DFT results

| Compound | Symmetry | System | Functional | Remark | Result | experimental value |
|---|---|---|---|---|---|---|
| Pt2Cu5Ga | Pbam | - | r²SCAN | - | E_form -0.28 eV atom⁻¹ | - |
| H3KLi2O3 | P21/m, no. 11 | - | r2SCAN+rVV10 | - | vibrational free energy F_vib at T = 50 K 147 meV/atom; vibrational free energy F_vib at T = 100 K 146 meV/atom; vibrational free energy F_vib at T = 200 K 139 meV/atom; vibrational free energy F_vib at T = 298 K 126 meV/atom; vibrational free energy F_vib at T = 600 K 56 meV/atom; vibrational free energy F_vib at T = 1000 K -82 meV/atom | - |
| Ag2Al2SnS6 | C2/m | - | r²SCAN | - | electric field gradient (EFG) Vzz at tin nuclei -5.11 ×10²¹ V/m²; Sn quadrupolar asymmetry parameter ηQ 0.26 | - |
| KO2Tl | R-3m, no. 166 | - | r2SCAN + spin-orbit coupling | The undoped crystal's own electrons and holes change the coefficient by 10 μV/K or more up to 10¹⁸ per cm³ at 900 K, and the second set's often at heavier doping and lower temperature too. Those values hang on the gap, and on giving electrons and holes the same relaxation time. r2SCAN usually makes a gap too narrow. HSE06 gives these bands a gap of 2.04 eV | Seebeck coefficient at zero doping and T = 900 K -556 μV/K | - |
| CoCrPt2 | P4/mmm, no. 123 | - | r2SCAN + spin-orbit coupling | - | spin contribution to the magnetization 0.24 T | - |
| glassy Te55Sb32Si13 | - | - | r2SCAN+rVV10 | a learned potential made the glass | density 5.29 g/cm^3 | - |
| AuSc2Sn | I4/mmm, no. 139 | - | r²SCAN | - | net magnetization 0.00 μB per atom | - |
| Ba2CrTaO6 | Fm-3m | at 300 K | r2SCAN+U | - | median mean free path of heat-carrying phonons 61 nm; median heat-carrier speed 3.1 km/s; median heat-carrier lifetime 19 ps | - |
| AgO8ScW2 | C2/c, no. 15 | - | r²SCAN | - | static k value 16.4 | - |
| Br2NbSe2 | P-1, no. 2 | - | r2SCAN+rVV10 | - | rigidity modulus 16 GPa; Young's modulus (Y) 40 GPa | - |
| La6MoO12 | R-3 | La on Mo's site | DD-RSH-CAM | further charges may be stable | (3−/1−) defect level above the top of the valence band 1.61 eV; (3−/1−) defect level below the bottom of the conduction band 3.10 eV | - |
| AgCl4Mn | C2/c, no. 15 | - | r2SCAN+U+rVV10 | - | minimum Mn–Cl interatomic distance 2.31 angstrom; minimum Ag–Cl interatomic distance 2.66 angstrom | - |
| La2Ni3Si | P63/mmc | - | r²SCAN | - | electronic density of states at the Fermi level N(EF) 0.62 per eV per atom | - |
| CaNi2SiAs | I4mm | - | MS-PBEl | - | electronic DOS in a window of about ±0.4 eV centered on the Fermi energy 0.601 states/eV per atom | - |
| delafossite copper(I) ferrite | R-3m, no. 166 | - | r2SCANh | - | r2SCANh band gap 1.32 eV; Eg,dir − Eg (r2SCANh) 0.15 eV | band gap = 1.5 eV (delafossite) |
| R-3m Bi(01-15) on P4mm PbTiO3(100) | - | - | r2SCAN+rVV10 | this method failed a lab check: work of separation | W_sep 0.389 J m⁻² | - |